Computed values

Al2(CN2)3 (space group R-3c), (10-11) surface, ending in N over CN, from the bulk band edges by r2SCAN → surface ionization potential (IP) 7.8 eV
Ca2MnWO6 (space group P21/c), (10-1) surface, ending in O over O, O and Ca, from the bulk band edges by HSE06 → surface ionization potential (IP) 6.1 eV
(001)-oriented Al₂GeSe surface (space group I-42d), top layer a half layer of Al, then GeSe, from the bulk band edges by r2SCAN → surface ionization potential (IP) 5.8 eV
(11-21)-oriented Ba₃N₂O₁₂Si₆ surface (space group P-3), top layer N, then SiO, from the bulk band edges by HSE06 → surface ionization potential (IP) 7.6 eV
(101)-oriented chalcopyrite GaInP₂ surface, top layer a half layer of P, then In, from the bulk band edges by HSE06 → surface ionization potential (IP) 5.3 eV
(100)-oriented Ca₂Ge₃O₈ surface (space group C2/m), top layer Ca, then 4 O, from the bulk band edges by r2SCAN → surface ionization potential (IP) 3.4 eV
(0001)-oriented Bi₂PoSe₂ surface (space group R-3m) by r²SCAN+rVV10 → surface ionization potential (IP) 5.9 eV
(10-2)-oriented C₆H₄O₄N₂·H₂O surface (space group P-1) by r²SCAN+rVV10 → surface ionization potential (IP) 6.6 eV